DFT results

DFT-r2SCAN predicts that CdZnSSe [Pmm2] (+2.4% biaxial strain in the (001) plane) has a longest distance from Se to its first shell of neighbours of 2.637 Å and a strain normal to the (001) plane of -3.131 %. DFT-HSE06 predicts that Zn₂Cd₄SeS₃Te₂ [C2] (-4.5% biaxial strain in the (001) plane) has a longest distance from Se to its first shell of neighbours of 2.627 Å and a strain normal to the (001) plane of 5.506 %. HSE06+D3 gives C₁₈H₂₂Al₂O₄Se₂ [P1̄] (at 2 GPa) a longest distance from Se to its first shell of neighbours of 1.902 Å and a change in volume of -13.08 %.